First-principles data

Calculations on monoclinic Ta$_2$O$_5$ (space group C2/m, #12) with r2SCAN+rVV10 and r2SCAN yield a frequency ω of the strongest infrared-active mode of 595 cm-1, a maximum IR mode intensity of 3746 km/mol, a total IR intensity of 15174 km/mol and a frequency of the highest polar LO mode of 1016 cm-1. Calculations on TiNb4O5 (space group P4/mmm) (spin-orbit: if heavy) with r2SCAN with the coupling to phonons yield a Sommerfeld coefficient γ (r2SCAN, SOC-corrected where applicable) of 9.79 mJ/(mol K²). Calculations on tetragonal RuSrO$_4$ (space group I4$_1$/amd, #141) with DFT-r2SCAN yield an ω$_{max}$ of 878 cm-1, a ⟨ω$_{ph}$⟩ of 318 cm-1, a Debye temperature from the mean lattice vibrational frequency of 609 K, a maximum phonon gap of 418 cm-1, a zero-point energy (ZPE) of 59.1 meV per atom and a constant-volume specific heat (Cv, 298 K) of 0.471 J g⁻¹ K⁻¹. With DFT-r2SCAN, we obtain for orthorhombic Ge$_2$ON$_2$ (space group Imm2, #44) (absolute temperature 600 K) a Λ$_{median}$ of heat-carrying phonons of 51 nm, a median speed of heat-carrying phonons of 3.9 km/s and a median τ of heat-carrying phonons of 12 ps. Calculations on Cl_{O} in LiNO3 (space group C2/c) (substitution level 1/18) with SevenNet-0 (machine-learned potential) yield a substitution energy of 1.48 eV. With r2SCAN+D4, we obtain for trigonal TaSc$_2$C$_2$ (space group P$\bar{3}$m1, #164) a volume of 14.3 Å³ per atom. With HSE06+D3, we obtain for monoclinic NH$_4$CrCl$_3$ (space group Cc, #9) a highest magnetic moment on any atom of 3.43 μ_B, a magnetization of 0.00 T and an E(lowest non-FM order) − E(FM) of -16 meV per magnetic atom. With DFT-r2SCAN, we obtain for tetragonal ZnIr$_2$Zr (space group P4/mmm, #123) a real dielectric function ε$_1$(633 nm) of 10 and an imaginary relative permittivity (2nk) at 633 nm of 29. With r2SCAN+rVV10, we obtain for tetragonal ZnSnP$_2$(110) on top of cubic Si(110) a work of separation (WoS) of 2.70 J m-2, a shortest interatomic distance across the interface of 2.26 Å and an interface dipole (ID) of -0.192 eV. Calculations on a (100) slab of tetragonal Ni$_2$MgSi$_2$ (space group I4/mmm, #139) (t$_{film}$ = 11.4 Å) with DFT-r2SCAN yield a DOS near E$_F$ (about ±0.2 eV) of 0.436 states/eV per atom. With DFT-r2SCAN, we obtain for rhombohedral Ta$_2$Cs$_3$As$_4$O$_{12}$Cl (space group R$\bar{3}$, #148) a formation energy from the elements of -2.06 eV atom⁻¹. Calculations on colquiriite-type VCaLiF$_6$ (space group P$\bar{3}$1c, #163) with DFT-HSE06 yield a formation energy from the elements of -3.57 eV atom⁻¹. Calculations on Ca2V2O7 (space group C2/m) with PET-OMat-S (machine-learned potential) yield a VRH shear modulus G of 28.19 GPa, a Hill Young's modulus E$_H$ of 74.77 GPa, a VRH Poisson's ratio of 0.326, an isotropic aggregate V$_P$ of 6.160 km/s, a polycrystalline shear wave velocity of 3.129 km/s and a Debye temperature from elastic constants of 419.5 K. With DFT-HSE06, we obtain for a Cl atom occupying an O lattice site (Cl$_\text{O}$) in beta-TiAl$_2$O$_5$ (Wyckoff site 8f, x = 0, y = 0.04, z = 0.62) a transition level ε(+1/0) measured from the VBM of 3.70 eV and a transition level ε(+1/0) measured down from the CBM of 1.05 eV. With DFT-r2SCAN, we obtain for tetragonal CuIrSrSi$_2$ (space group I$\bar{4}$m2, #119) a R(450 nm) of 32 %, a R(550 nm) of 34 %, a R(633 nm) of 59 % and a R(650 nm) of 63 %. Calculations on 121Sb Mössbauer spectroscopy of trigonal ZnCuSb$_2$ (space group P$\bar{3}$m1, #164) with DFT-r2SCAN yield a Sb Mössbauer shift δ (w.r.t. InSb) of -2.10 mm/s, an eQV_zz(Sb) of -1.99 mm/s, a zz component of the Sb electric-field-gradient tensor in its principal axis system of 4.53 ×10²¹ V/m² and an asymmetry parameter of the electric field gradient at Sb of 0.00. With r2SCAN+U, we obtain for monoclinic Ti$_3$Co$_3$Te$_2$O$_{16}$ (space group Cm, #8) a width of the fully spin-polarized energy window below the VBM of 0.05 eV and an energy separation between the spin-up and spin-down conduction band minima of 0.00 eV. With r2SCAN+rVV10 shifted to the HSE06 gap, we obtain for Tl6PbCl8 (space group R-3) an ordinary refractive index at 589 nm of 2.18 and a RI at 589 nm (along c) of 2.19. With DFT-r2SCAN, we obtain for orthorhombic IrRhHf$_2$ (space group Cmcm, #63) a zz component of the Rh electric-field-gradient tensor in its principal axis system of 6.20 ×10²¹ V/m² and an asymmetry parameter of the electric field gradient at Rh of 0.38. With r2SCAN+rVV10, we obtain for La4Bi2PS (space group Imma) a bare Drude plasma energy of 2.59 eV, a lowest-energy plasmon of 10.37 eV, a solar energy absorption of an opaque layer of 65 %, a T$_{lum}$ (film thickness 10 nm) of 46 %, a hyperbolic window width of 0.00 eV and a mean imaginary part of the interband dielectric function from 800 to 2500 nm of 5.5. With r2SCAN+rVV10, we obtain for orthorhombic PuAuCsS$_3$ (space group Cmcm, #63) a valence-band effective DOS at 300 K of 7e+19 cm⁻³, an energy offset ΔE to the next same-spin valence band of 0.29 eV and an energy distance to the opposite-spin VBM of 0.45 eV. With DFT-r2SCAN, we obtain for Ca2PtAlO6 (space group P21/c) a volume of 10.8 Å³ per atom. Calculations on wurtz-stannite CdLi$_2$SiS$_4$ with DFT-r2SCAN yield a frequency of the highest polar LO mode of 565 cm-1. Calculations on valence-band holes in Mg2YbSb2 (space group P-3m1) with r2SCAN+SOC (remark: The undoped crystal's own electrons and holes change the coefficient by 10 μV/K or more up to 10²¹ per cm³ at 300 K, up to 10²¹ at 600 K and up to 10²¹ at 900 K, and the second set's often at heavier doping and lower temperature too. Those values, of which some even have their sign reversed, hang on the overlap, and on giving electrons and holes the same relaxation time. r2SCAN can close a real gap. HSE06 gives these bands a gap of 0.65 eV; The holes are so heavy that they may hop rather than move in bands, which the calculation assumes) yield a thermopower at 600 K for a doping level of 1e+18 cm⁻³ of -76 μV K⁻¹, a thermopower at 600 K for a doping level of 1e+19 cm⁻³ of -76 μV K⁻¹, a thermopower at 600 K for a doping level of 1e+20 cm⁻³ of -78 μV K⁻¹ and a thermopower at 600 K for a doping level of 1e+21 cm⁻³ of -88 μV K⁻¹. Calculations on rhombohedral ScFe$_2$BiO$_6$ (space group R3, #146) with r2SCAN+U yield a constant-volume specific heat (Cv, 298 K) of 0.433 J g⁻¹ K⁻¹. Calculations on LiTaO2 (space group P63/mmc) with MACE-MPA-0 (machine-learned potential) yield a volume of 9.9 Å³ per atom. With r2SCAN+rVV10, we obtain for hexagonal CdS(10$\bar{1}$0) on top of hexagonal PrBr$_3$(10$\bar{1}$0) a work of separation (WoS) of 0.253 J m-2, a shortest interatomic distance across the interface of 2.91 Å and an interface dipole (ID) of 0.0289 eV. Calculations on cubic MgCs$_2$GeCl$_6$ (space group Fm$\bar{3}$m, #225) with DFT-PBEsol yield a formation energy from the elements of -1.69 eV atom⁻¹. With r2SCAN+rVV10, we obtain for monoclinic Sr$_2$N$_2$Cl (space group C2/c, #15) a formation energy from the elements of -1.45 eV atom⁻¹. Calculations on a (010) slab of monoclinic AlFeLi$_2$O$_4$ (space group Pc, #7) with r2SCAN+U yield a surface energy of 1.50 J m-2. With r2SCAN shifted to the HSE06 gap, we obtain for AcCrO4Br (space group C2/m) a calculated absorption threshold measured from the band-gap energy of 0.74 eV, an energy at which direct absorption first reaches 10 per micrometre of 2.93 eV, a 589 nm absorption coefficient due to k-conserving transitions of 0.00 per μm and a limiting efficiency of a 0.5-micrometre-thick solar cell based on the direct absorption spectrum of 9.9 %. With DFT-r2SCAN, we obtain for BaCaMg (space group I4mm) (+2% biaxial strain in the (110) plane, other dimensions held) a calculated band gap of 0.00 eV.